DFT results

CuBiSF₂ [Cmcm] was studied in PBEsol, where its cell volume V (20 atoms) equals 346.0 Å³.
Rb₂Ca₂SbBi [P4mm] was studied in r²SCAN, where its cell volume V equals 252.4 Å³ and its number of formula units Z equals 1.
Cs₃NaPd₂H₄ [Amm2] was studied in vdW-DF3-opt1, where its cell volume V equals 470.4 Å³ and its number of atoms in the cell equals 20.
In₄PAs₃ [Amm2] was studied in PBE, where its cell volume V equals 460.6 Å³, its number of formula units Z equals 2 and its volume per atom equals 28.79 Å³.
BaAgBi [P6₃/mmc] was studied in LDA, where its cell volume V (6 atoms) equals 185.3 Å³.
LiVCoAl [F4̄3m] was studied in HSE06, where its cell volume V (Z = 4) equals 184.1 Å³.
Sr₂RhO₄ [I4₁/acd] was studied in r²SCAN, where its cell volume V (56 atoms) equals 766.6 Å³ and its volume per atom equals 13.69 Å³.
Within r²SCAN, Ti₂CuAg [P4/mmm] is found to have a cell volume V (4 atoms) of 61.77 Å³.
Within r²SCAN+rVV10, Al₃AsP₂ [Imm2] is found to have a cell volume V (Z = 2) of 253.4 Å³ and a volume per atom of 21.12 Å³.
ScNbMoGa [P4mm] was studied in r²SCAN-L, where its cell volume V equals 70.34 Å³ and its number of formula units Z equals 1.
Within LDA, TaAu₅ [C2/m] is found to have a cell volume V (Z = 2) of 201.4 Å³.
CsKB₆H₆ [F4̄3m] was studied in PBEsol, where its cell volume V equals 759.7 Å³ and its number of atoms in the cell equals 56.
Within HSE06, Heusler Ru₂MnGe is found to have a cell volume V of 213.4 Å³ and a number of formula units Z of 4.
CaFe₂SiO₆ [Cc] was studied in PBE+U, where its cell volume V (Z = 4) equals 478.4 Å³.
Pb₂ZrHfO₆ [P4mm] was studied in SevenNet-0 (machine-learned potential), where its cell volume V equals 148.9 Å³ and its number of formula units Z equals 1.
MgTiTeO₆ [P312] was studied in r²SCAN, where its cell volume V (Z = 1) equals 100.3 Å³.
tetragonal double perovskite Sr₂CdWO₆ was studied in PBEsol, where its cell volume V (20 atoms) equals 269.2 Å³ and its volume per atom equals 13.46 Å³.
Within r²SCAN, YSc₂N [R3̄m] is found to have a cell volume V (hexagonal axes, Z = 3) of 237.0 Å³ and a volume per atom of 19.75 Å³.
RaBaCu4O4 [I-4m2] was studied in r²SCAN, where its cell volume V (20 atoms) equals 339.6 Å³ and its volume per atom equals 16.98 Å³.
Within r²SCAN, TaCo [Pm3̄m] is found to have a cell volume V of 28.96 Å³ and a number of formula units Z of 1.
Within HSEsol, Sr₂TlTaO₆ [Fm3̄m] is found to have a cell volume V (Z = 4) of 557.4 Å³ and a volume per atom of 13.94 Å³.
RbTlNbBr₆ [C2/c] was studied in r²SCAN+rVV10, where its cell volume V equals 1330 Å³, its number of atoms in the cell equals 36 and its volume per atom equals 36.95 Å³.
Within r²SCAN, Rb4IrO4 [C2/m] is found to have a cell volume V of 386.0 Å³ and a number of atoms in the cell of 18.
Within HSE06, CaTaF₇ [Imma] is found to have a cell volume V of 811.1 Å³ and a number of atoms in the cell of 36.
Within HSE06+D3, orpiment (As₂S₃) [P2₁/c] is found to have a cell volume V (Z = 4) of 435.6 Å³.
Within PET-OMat-S (machine-learned potential), HfNb₂N [P4/nmm] is found to have a cell volume V of 122.4 Å³ and a number of atoms in the cell of 8.
Within r²SCAN, Zn5Ag [P4/mmm] is found to have a cell volume V (6 atoms) of 88.19 Å³.
Within PBE+D3, Cd₂Zn₂S₃Se [Pm] is found to have a cell volume V of 185.6 Å³ and a number of formula units Z of 1.
Within PBEsol, Ba₃HfMn₂O₉ [P3̄m1] is found to have a cell volume V (15 atoms) of 185.1 Å³ and a volume per atom of 12.34 Å³.
Within HSE06, Sr₃La₂Sb₄ [P4₁2₁2] is found to have a cell volume V of 1257 Å³ and a number of formula units Z of 4.
SrCuO2 [Cmmm] was studied in MACE-MPA-0 (machine-learned potential), where its cell volume V equals 234.1 Å³ and its number of formula units Z equals 4.
KLaO2 [R-3m] was studied in PBEsol, where its cell volume V (hexagonal axes, Z = 3) equals 218.5 Å³ and its volume per atom equals 18.21 Å³.